Calculated properties

[r2SCAN+rVV10] CdSn2F6·6H2O (space group P-1): S_vib at 50 K = 78 J/(mol K), S_vib at 100 K = 186 J/(mol K), S_vib at 200 K = 370 J/(mol K), S_vib at 298 K = 513 J/(mol K), S_vib at 600 K = 826 J/(mol K), S_vib at 1000 K = 1096 J/(mol K)
[PBEsol+DMFT] Nb2Ir3Co3 (space group Amm2): Sommerfeld parameter γ = 19.536 mJ/(mol K²)
[r2SCAN+U] VAs2O7 (space group P21): Cv (T = 50 K) = 27 J/(mol K), Cv (T = 100 K) = 71 J/(mol K), Cv (T = 200 K) = 137 J/(mol K), Cv (T = 298 K) = 176 J/(mol K), Cv (T = 600 K) = 224 J/(mol K), Cv (T = 1000 K) = 239 J/(mol K)
[PET-OMAD-S (machine-learned potential)] CaBaTi2O6 (space group Amm2): lowest Γ-point phonon frequency excluding acoustic modes (imaginary reported as negative) = 90.00 cm^-1, mean coefficient of linear thermal expansion at T = 300 K = 8.270 10⁻⁶/K, Gruneisen gamma at 300 K = 0.619, constant-pressure heat capacity at 300 K = 199.8 J/(mol K), entropy at 298.15 K = 209.5 J/(mol K)
[r2SCAN+rVV10] Sr2CuO2Br2 (space group I4/mmm): Cv (T = 50 K) = 48.3 J/(mol K), Cv (T = 100 K) = 101.5 J/(mol K), Cv (T = 200 K) = 143.5 J/(mol K), Cv (T = 298 K) = 158.2 J/(mol K), Cv (T = 600 K) = 170.1 J/(mol K), Cv (T = 1000 K) = 172.9 J/(mol K)
[PBEsol+DMFT] SrNiAgSi2 (space group F222): Sommerfeld parameter γ = 7.645 mJ/(mol K²)
[r2SCAN meta-GGA] CaZn2Ga2 (space group I4/mmm): ΔE_hull = 0.0 meV per atom, cohesive energy = 2.55 eV per atom, Fermi-level density of states = 0.31 per eV per atom, bare Sommerfeld coefficient = 3.65 mJ/(mol K²), ρ = 5.48 g/cm3
[PBEsol+DMFT] ScTi2N3 (space group P-3m1): Sommerfeld parameter γ = 5.904 mJ/(mol K²)
[r2SCAN meta-GGA] La3Ir2In3 (space group C2/m): ΔE_hull = 24 meV per atom, cohesive energy = 4.89 eV per atom, Fermi-level density of states = 0.46 per eV per atom, bare Sommerfeld coefficient = 8.72 mJ/(mol K²), ρ = 9.01 g/cm3, SOC-corrected formation energy = -0.726 eV per atom
[r2SCAN meta-GGA] V3B4 (space group Immm): ΔE_hull = 6 meV per atom, cohesive energy = 6.42 eV per atom, Fermi-level density of states = 0.38 per eV per atom, bare Sommerfeld coefficient = 6.23 mJ/(mol K²), ρ = 5.51 g/cm3; vs measured: density 5.44 g/cm³ (D7b, orthorhombic, calculated from the unit cell)
[r2SCAN+U] Ca2MnSbO6 (space group P-1): S_vib at 50 K = 7 J/(mol K), S_vib at 100 K = 39 J/(mol K), S_vib at 200 K = 118 J/(mol K), S_vib at 298 K = 188 J/(mol K), S_vib at 600 K = 339 J/(mol K), S_vib at 1000 K = 461 J/(mol K)
[r2SCAN meta-GGA] Au3Ge2Sb2 (space group P-1): ΔE_hull = 123 meV per atom, cohesive energy = 3.22 eV per atom, Fermi-level density of states = 0.39 per eV per atom, bare Sommerfeld coefficient = 6.37 mJ/(mol K²), ρ = 10.72 g/cm3, SOC-corrected formation energy = 0.076 eV per atom
[PBEsol+DMFT] Ba2Rh (space group Fm-3m): Sommerfeld parameter γ = 6.666 mJ/(mol K²)
[r2SCAN meta-GGA] LaIr2Zn4 (space group P42/mnm): ΔE_hull = 31 meV per atom, cohesive energy = 3.92 eV per atom, Fermi-level density of states = 0.34 per eV per atom, bare Sommerfeld coefficient = 5.60 mJ/(mol K²), ρ = 10.83 g/cm3, SOC-corrected formation energy = -0.461 eV per atom
[r2SCAN meta-GGA] YMgRh (space group P-62m): ΔE_hull = 8 meV per atom, cohesive energy = 4.41 eV per atom, Fermi-level density of states = 0.52 per eV per atom, bare Sommerfeld coefficient = 3.66 mJ/(mol K²), ρ = 5.82 g/cm3
[r2SCAN meta-GGA] LaGaSi2 (space group P-3m1): ΔE_hull = 94 meV per atom, cohesive energy = 4.54 eV per atom, Fermi-level density of states = 0.38 per eV per atom, bare Sommerfeld coefficient = 3.60 mJ/(mol K²), ρ = 5.08 g/cm3